TiAl3 (101)/Ba2ZnAs2 (110) stack
functional: r²SCAN+rVV10
minimum atom–atom distance between film and substrate: 2.47 Å
dipole-induced potential shift at the interface: 2.61 eV

CaLaAgGe [#216]
functional: DFT-r2SCAN
interband ε2 at 0.5 eV: 35
interband ε2 at 0.75 eV: 18
interband ε2 at 1 eV: 14
interband ε2 at 1.25 eV: 15
interband ε2 at 1.5 eV: 22
interband ε2 at 2 eV: 16

Y2AlGe [Amm2]
functional: DFT-r2SCAN
Y 4d PDOS per atom integrated over occupied states: 2.0
EF-referenced center of mass of the occupied Y 4d partial DOS: -1.70 eV
Al 3p PDOS per atom integrated over occupied states: 2.3
EF-referenced center of mass of the occupied Al 3p partial DOS: -2.19 eV
Ge 4s PDOS per atom integrated over occupied states: 1.3
EF-referenced center of mass of the occupied Ge 4s partial DOS: -8.76 eV

LaCe2Cu2Al7 [R-3m]
functional: DFT-r2SCAN
NN Cu–Al separation: 2.54 Å
nearest-neighbour Al–Al distance: 2.75 Å
NN La–Cu separation: 3.23 Å
NN Ce–Al separation: 3.27 Å

FeIr2Cd3 [#123]
functional: DFT-PBEsol
remark: not the ground state
volume per atom: 16 Å3/atom

SrPdCd4 [#216]
functional: DFT-HSE06
near-Fermi-level density of states (DOS, window half-width ≈ 0.2 eV): 0.074 states/eV per atom

MgZn3F8 [Cm]
functional: DFT-r2SCAN
rms atomic displacement of magnesium per Cartesian direction at 0 K: 0.052 Å
rms atomic displacement of zinc per Cartesian direction at 0 K: 0.044 Å
rms atomic displacement of fluorine per Cartesian direction at 0 K: 0.068 Å

C13H10Cl2N2PtS [#2]
functional: r²SCAN+rVV10
C 2p PDOS per atom integrated over occupied states: 2.8
VBM-referenced center of mass of the occupied C 2p partial DOS: -4.95 eV
S 3p PDOS per atom integrated over occupied states: 3.7
VBM-referenced center of mass of the occupied S 3p partial DOS: -3.88 eV
Cl 3p PDOS per atom integrated over occupied states: 5.3
VBM-referenced center of mass of the occupied Cl 3p partial DOS: -2.74 eV